Simulation summary

When PaHSe2 in R3m, no. 160 is calculated with r2SCAN+rVV10, the electron mass (in the ab plane) is 3.2 m_e. We ran r²SCAN on Pt5ZnSi in P4/mmm and found that its elastic constant C44 is 81.93 GPa, its Poisson's ratio (Hill average) is 0.344, its longitudinal speed of sound in a polycrystal is 4.463 km/s, its transverse speed of sound in a polycrystal is 2.179 km/s and its elastic Debye temperature is 294.5 K. We ran r²SCAN on Rh2GeAs in Pmc21 and found that its resistivity rise at 300 K is 0.36 % per K, its resistivity at 77 K is 3.9 μΩ cm, its resistivity of 8nm wire along best of three axes at 300 K is 23 μΩ cm, its current weighted mean free path at 300 K is 11 nm, its Drude lifetime at 300 K is 16 fs and its electronic thermal conductivity by Wiedemann Franz at 300 K is 32 W/(m K). When Be5Fe in F-43m, no. 216 (+3% [001] uniaxial strain, lateral dimensions fixed) is calculated with DFT-LDA, the net magnetic moment is 0.21 μB/atom. We ran r²SCAN on Ga2AlCrS6 in C2/c, no. 15 and found that its log moment slope with log volume is 0.35 and its hydrostatic bulk modulus is 84.5 GPa. When Ba3Sn2Sb4 in C2/c, no. 15 is calculated with HSE, the calculated least direct gap is 0.70 eV, the calculated band gap with spin-orbit coupling is 0.57 eV and the calculated least direct gap with spin-orbit coupling is 0.63 eV. When K3Na3ZnF8 in R-3m is calculated with r2SCAN shifted to the HSE06 gap, the refractive index at long wavelengths is 1.37, the electronic permittivity is 1.87, the refractive index at 589 nm is 1.37, the birefringence at long wavelengths is 0.004, the birefringence at 589 nm is 0.004 and the Abbe number is 98. We ran r2SCAN+D4 on C30H18 in C2/c, no. 15 and found that its calculated band gap is 1.39 eV. We ran r²SCAN on La15Pt44B16 in I4mm and found that its formation energy is -0.95 eV/atom. When P-4m2 Si3Ge(112) [diamond structure (110)] on top of P-4m2 AlGaAs2(100) [zincblende (110)], fit 2 is calculated with r2SCAN+rVV10, the work of separation is 2.37 J/m², the shortest distance across is 2.40 Å and the interface dipole is 0.41 eV. When Ni6Zn2N in P4/mmm, no. 123 is calculated with r²SCAN, the log moment slope with log volume is 3.19 and the hydrostatic bulk modulus is 196 GPa. We ran r2SCAN+rVV10 with HSE06 band edges on Pnnm In4Se3(010) on P-4m2 AlInP2(001) [zincblende (100)] and found that its valence offset (film less substrate) is 0.43 eV and its conduction offset (film less substrate) is -1.13 eV.